Computed values

Q: What does r2SCAN with HSE06's shift give for a-Se₅₂Ge₃₁Te₁₇ (remark: a learned potential made the glass)?
A: The refractive index at 1550 nm is 2.779.

Task: estimate the r2SCAN with HSE06's shift result for amorphous Ge40Ga25Se30Te5 (remark: a learned potential made the glass).
Answer: refractive index at 1550 nm 3.759

Task: estimate the r2SCAN with HSE06's shift result for amorphous Ge37Te39Se24 (remark: a learned potential made the glass).
Answer: refractive index at 1550 nm 3.707

Task: estimate the r2SCAN with HSE06's shift result for a-As₄₀Se₆₀ (remark: a learned potential made the glass).
Answer: refractive index at 1550 nm 2.830

Task: estimate the r2SCAN with HSE06's shift result for a-Ge₃₁Si₂₆Se₂₂Te₂₁ (remark: a learned potential made the glass).
Answer: refractive index at 1550 nm 3.586

Task: estimate the r2SCAN with HSE06's shift result for a-Se₈₅As₁₅ (remark: a learned potential made the glass).
Answer: refractive index at 1550 nm 2.725

Task: estimate the r2SCAN with HSE06's shift result for a-Se₅₅Ge₂₈Ga₁₇ (remark: a learned potential made the glass).
Answer: refractive index at 1550 nm 3.058

Task: estimate the r2SCAN with HSE06's shift result for a-Te₄₂Ge₂₉As₂₁Se₈ (remark: a learned potential made the glass).
Answer: refractive index at 1550 nm 4.020

Task: estimate the r2SCAN with HSE06's shift result for a-Se₈₄Ga₁₆ (remark: a learned potential made the glass).
Answer: refractive index at 1550 nm 2.740

Task: estimate the r2SCAN with HSE06's shift result for a-Se₃₇Sb₂₅Te₂₅Ge₁₃ (remark: a learned potential made the glass).
Answer: refractive index at 1550 nm 3.501

Task: estimate the r2SCAN with HSE06's shift result for a-Te₃₂Sb₂₆Ge₂₄Si₁₈ (remark: a learned potential made the glass).
Answer: refractive index at 1550 nm 4.523

Q: What does r2SCAN with HSE06's shift give for a-Te₇₉Ge₁₁Sb₁₀ (remark: a learned potential made the glass)?
A: The refractive index at 1550 nm is 4.692.

Q: What does r2SCAN with HSE06's shift give for amorphous Ge22Sb13S44Se21 (remark: a learned potential made the glass)?
A: The refractive index at 1550 nm is 2.390.

Task: estimate the r2SCAN with HSE06's shift result for amorphous Ge43Si24Se33 (remark: a learned potential made the glass).
Answer: refractive index at 1550 nm 3.948

Task: estimate the r2SCAN with HSE06's shift result for amorphous Ge33Se36Te31 (remark: a learned potential made the glass).
Answer: refractive index at 1550 nm 3.157